We ran band alignment (HSE06, as a correction to r²SCAN) on a (110)-oriented surface of orthorhombic BaSrAl2Ge2N6 in Pmc2_1, no. 26 (against: GaN) (remark: about 0.9 eV more on a face of like energy) and found that its Ev(GaN) − Ev at the HSE06 level is -3.29 eV and its HSE06 limiting barrier height for carriers from GaN is -3.29 eV.